Simulation summary

With HSE06, we obtain for a nitrogen-for-oxygen substitution complexed with an indium-for-gallium substitution in monoclinic gallium oxide (remark: In_Ga–N_O(+4) can rearrange into a lower defect; In_Ga–N_O(+4) has rearranged away from the named sites; In_Ga–N_O(+4) may not be converged; the host may rearrange around In_Ga–N_O(+4)) a (+4/+1) CTL above the VBM of 0.54 eV and a (+4/+1) CTL below the CBM of 3.64 eV.

Calculations on the (101) surface of orthorhombic CsRb2Hf3Ge3TaO16 (space group Cmc21) with r2SCAN (remark: perhaps lowered by a distortion) yield a surface energy γ of 0.84 J/m2.

Calculations on orthorhombic ordered Sn0.875Ge0.125O2 (space group Immm) with r2SCAN yield a F_vib including zero-point energy at 50 K of 73 meV atom⁻¹, a F_vib including zero-point energy at 100 K of 72 meV atom⁻¹, a F_vib including zero-point energy at 200 K of 64 meV atom⁻¹, a F_vib including zero-point energy at 298 K of 50 meV atom⁻¹, a F_vib including zero-point energy at 600 K of -29 meV atom⁻¹ and a F_vib including zero-point energy at 1000 K of -188 meV atom⁻¹.

With r²SCAN with spin–orbit coupling, we obtain for cubic SnCeBa2O6 (space group Fm-3m) a SO split-off energy of 0.017 eV, a valence-band spin splitting of 0.00 meV, a valence-band spin-splitting constant of 0.00 eV Å, a magnitude of the conduction-band spin splitting of 0.00 meV and a conduction-band spin-splitting coefficient α of 0.00 eV Å.